{"formula": "Eu₄NaS₅", "sg": "No. 87", "xc": "HSE", "calculated gap of one spin [eV]": 3.45}
{"formula": "CrCoO₄", "sg": "No. 109", "xc": "HSE", "calculated gap of one spin [eV]": 2.72}